Crystal	Symmetry	Method	States at Fermi level with spin-orbit coupling [per eV per atom]
GaCu₂TeS₂	No. 9	r2SCAN	0.52
Rh₂TaIn intermetallic	No. 139	r2SCAN	0.38
Ag₄TeS₄	No. 87	r2SCAN	0.55
ruthenium tantalum germanide (Ru₂TaGe)	No. 139	r2SCAN	0.44
U2Co2Sn	P4/mbm	r2SCAN	1.14
Ce₆SbS₁₂	No. 148	r2SCAN+rVV10	1.09
NdCu₄Au intermetallic	No. 216	r2SCAN	0.35
uranium nickel phosphide (U₃Ni₂P₄)	No. 12	r2SCAN	0.79